B1 zinc oxide | DFT-PBE | volume of the unit cell (8 atoms): 81.00 Å³
Mg5Pr (P6/mmm) | revTPSS | volume of the unit cell: 152.0 Å³ | number of atoms in the cell: 6
wurtzite CdS (P63mc) | Stillinger-Weber (force field) | volume of the unit cell (4 atoms): 99.33 Å³
ZnMgSe2 (P4/mmm) | DFT-PBE | volume of the unit cell: 80.64 Å³ | number of formula units Z: 1
Ga2InAlP3As (Cm) | DFT-PBEsol | volume of the unit cell (16 atoms): 352.2 Å³
Ir2TaMg (P4/mmm) | PET-OMAD-S (machine-learned potential) | volume of the unit cell: 61.52 Å³ | number of formula units Z: 1
Pd7Sr (Fm-3m) | SevenNet-l3i5 (machine-learned potential) | volume of the unit cell: 543.0 Å³ | number of atoms in the cell: 32
InMgSe2I (P2/m) | PET-MAD-S 1.6 (machine-learned potential) | volume of the unit cell (Z = 1): 145.1 Å³
Mo2HgTe4 (R-3m) | HSE06+D3 | volume of the unit cell (hexagonal axes, 21 atoms): 501.7 Å³
HfNbMo3 (R3m) | vdW-DF-cx | volume of the unit cell (hexagonal axes): 250.5 Å³ | number of formula units Z: 3 | volume per atom: 16.70 Å³
Zn3MgO4 (Pm) | PET-OMAD-S (machine-learned potential) | volume of the unit cell: 189.2 Å³ | number of formula units Z: 2
ZnMgSi2O6 (R3) | DFT (r2SCAN) | volume of the unit cell (hexagonal axes): 265.8 Å³ | number of formula units Z: 3
Sc2Ru (I4/mcm) | DFT-PBE | volume of the unit cell: 239.9 Å³ | number of formula units Z: 4
Al2SbP (P-4m2) | PBE+D3(BJ) | volume of the unit cell: 97.78 Å³ | number of formula units Z: 1 | volume per atom: 24.45 Å³
CoSrO2F (P-1) | r2SCAN+U | volume of the unit cell (60 atoms): 774.0 Å³
CuSe2NbO7 (Cmcm) | r2SCAN+D3(BJ) | volume of the unit cell (Z = 4): 578.6 Å³ | volume per atom: 13.15 Å³
Sc8ON7 (Fm-3m) | DFT (r2SCAN) | volume of the unit cell (Z = 4): 722.6 Å³ | volume per atom: 11.29 Å³
beta-NaFeO2-type zinc germanium nitride | DFT (r2SCAN) | volume of the unit cell (Z = 4): 181.5 Å³
Nb (Im-3m) | ADP (force field) | volume of the unit cell (2 atoms): 35.45 Å³
YGeTaO6 (P-31m) | SCAN+rVV10 | volume of the unit cell: 218.1 Å³ | number of formula units Z: 2
Ca5BC4Cl3 (Cmcm) | DFT (r2SCAN) | volume of the unit cell: 1002 Å³ | number of atoms in the cell: 52
MnYRbSe3 (Cmcm) | r2SCAN+rVV10 | volume of the unit cell: 685.2 Å³ | number of formula units Z: 4
Fe2MgSb2O9 (Pnma) | r2SCAN+U | volume of the unit cell: 745.9 Å³ | number of atoms in the cell: 56
Al2MgGeN4 (I-42m) | PET-OMat-S (machine-learned potential) | volume of the unit cell (Z = 2): 181.2 Å³